DFT results

* 4H-SiC (P6₃mc), Fᵢ, in the growth that favours it most: r2SCAN with HSE06 band edges energy of defect formation with the Fermi level at the gap centre 5.17 eV
* tetragonal SrZnPF (P4/nmm), V_{Sr}, in the growth that favours it most: r2SCAN with HSE06 band edges energy of defect formation with the Fermi level at the gap centre 1.88 eV
* tetragonal AgIn₂PSe₂ (I4̄m2), P_{Se}, in the growth that favours it most: r2SCAN+rVV10 with HSE06 band edges energy of defect formation with the Fermi level at the gap centre 0.78 eV
* hexagonal Sn₅W₈O₂₂ (P6₃/m), N_{O}, site 12i at 0.13 0.72 0.0, in the growth that favours it most: r2SCAN with HSE06 band edges (remark: further charges may be stable) energy of defect formation with the Fermi level at the gap centre 1.36 eV